Crystal & Space group & Theory & Result \\
\hline
B1 ZrN & - & DFT (LDA) & cell volume 93.28 Å³; number of atoms in the cell 8 \\
BaSr2In & P4mm & PET-OMat-S (machine-learned potential) & volume of the unit cell 187.6 Å³; number of formula units Z 1 \\
U2SbN2 & P-3m1 & OFR2 & unit cell volume (5 atoms) 91.85 Å³ \\
Ru2HfAs2 & I4/mmm & DFT (LDA) & cell volume 157.8 Å³; number of formula units Z 2 \\
SnAl5La3O14 & P321 & MACE-MPA-0 (machine-learned potential) & unit cell volume (Z = 1) 299.0 Å³ \\
KS & P63/mmc & DFT-HSE06 & conventional cell volume (8 atoms) 246.0 Å³; volume per atom 30.75 Å³ \\
Ba2GeSe2S2 & P2_1/m & r2SCAN+rVV10 & unit-cell volume 405.4 Å³; number of formula units Z 2; volume per atom 28.96 Å³ \\
Ca3Sc4O9 & R32 & DFT-r2SCAN & unit cell volume (hexagonal axes) 619.7 Å³; number of atoms in the cell 48 \\
Pt2LaB2C & I4/mmm & DFT-r2SCAN & conventional cell volume (12 atoms) 162.1 Å³ \\
PtCuGaAl & F-43m & DFT (LDA) & cell volume V (16 atoms) 214.2 Å³; volume per atom 13.39 Å³ \\
LiMnCrTi3P6O24 & R3 & r2SCAN+U & cell volume (hexagonal axes, Z = 3) 1320 Å³; volume per atom 12.22 Å³ \\
Al5GaCo6 & Cmmm & DFT-r2SCAN & volume of the conventional unit cell 274.3 Å³; number of formula units Z 2 \\
AuMg3Zn2 & Amm2 & vdW-DF3-opt2 & unit cell volume (12 atoms) 207.0 Å³ \\
CaAg2HfO4 & C2/c & DFT-r2SCAN & unit cell volume (Z = 4) 489.3 Å³ \\
CrO3 & Ama2 & r2SCAN+rVV10 & unit cell volume (Z = 4) 219.7 Å³ \\
CuMn2F9 & P-3m1 & r2SCAN+U & cell volume V 163.3 Å³; number of atoms in the cell 12; volume per atom 13.61 Å³ \\
BiSO & I4/mmm & DFT-r2SCAN & volume of the conventional unit cell 226.8 Å³; number of formula units Z 4 \\
Mo2ZrO6 & P-31m & DFT-r2SCAN & unit-cell volume (Z = 1) 104.4 Å³; volume per atom 11.60 Å³ \\
Zr4Ag & I4/mmm & DFT-PBEsol & unit cell volume (Z = 2) 210.7 Å³ \\
SnGa2CdAs4 & I-4 & r2SCAN+rVV10 & volume of the conventional unit cell 400.6 Å³; number of atoms in the cell 16 \\
PdNi3 & P4/mmm & DFT-r2SCAN & cell volume V 46.92 Å³; number of atoms in the cell 4 \\
VTaSi2As2 & P4mm & DFT-r2SCAN & unit cell volume 91.07 Å³; number of atoms in the cell 6 \\
cotunnite-type MgH2 & - & DFT-PBEsol & cell volume V 97.06 Å³; number of formula units Z 4; volume per atom 8.088 Å³ \\
Al5NAs3Sb & Cm & DFT-PBEsol & unit cell volume 412.6 Å³; number of atoms in the cell 20 \\